DFT results

compound  space group  theory  energy above the convex hull [meV/atom]  cohesive energy [eV atom⁻¹]  theoretical density [g/cm³]  expt.
K2TiF6  Fm-3m  r²SCAN  30  4.80  2.84  K2TiF6 (P-3m1): density = 3.012 g/cm³ (relative density)